crystal & symmetry & theory & remark & result \\
\hline
Sc5FeGe2 & Cmcm & GGA-PBEsol & - & unit-cell volume (32 atoms) 602.9 Å³ \\
WNi & P4/mmm & r²SCAN & - & unit-cell volume 26.26 Å³; number of atoms in the cell 2; volume per atom 13.13 Å³ \\
Ag3TeBr & R3 & r²SCAN+rVV10 & - & unit-cell volume (hexagonal axes) 370.9 Å³; number of formula units Z 3 \\
Al3Ni3Si4 & Im-3m & r²SCAN & - & unit-cell volume (Z = 4) 532.0 Å³ \\
RbPrSe2 & R-3m & MACE-MPA-0 (machine-learned potential) & - & unit-cell volume (hexagonal axes, Z = 3) 407.6 Å³; volume per atom 33.96 Å³ \\
EuLiPSe4 & Ama2 & RPBE & it relaxed far from the starting structure & unit-cell volume (Z = 4) 875.8 Å³; volume per atom 31.28 Å³ \\
AlMg & C2/m & vdW-DF-cx & - & unit-cell volume (8 atoms) 157.8 Å³ \\
AlSrGeH & P-3m1 & r²SCANh & - & unit-cell volume (Z = 2) 156.8 Å³ \\